First-principles data

* Mg3CdSe4 in Pmn21: G0W0@r²SCAN (with r²SCAN's spin-orbit coupling added) calculated direct bandgap Eg,dir (G0W0 with SOC) 3.71 eV, calculated direct QP gap minus fundamental QP gap (G_0W_0, SOC included) 0.00 eV
* Cs2SnF6 (cesium hexafluorostannate(IV)) in P-3m1, no. 164: G0W0@r²SCAN (with r²SCAN's spin-orbit coupling added) calculated direct bandgap Eg,dir (G0W0 with SOC) 10.36 eV, calculated direct QP gap minus fundamental QP gap (G_0W_0, SOC included) 0.00 eV